Calculated properties

Task: estimate the r2SCAN result for EuAgTiO4 (space group Pbcm).
Answer: conventional cell volume (Z = 4) 359.5 Å³ and volume per atom 12.84 Å³

Q: What does rev-vdW-DF2 give for CN2Ti4 (space group I4/mmm)?
A: The unit cell volume (14 atoms) is 153.7 Å³.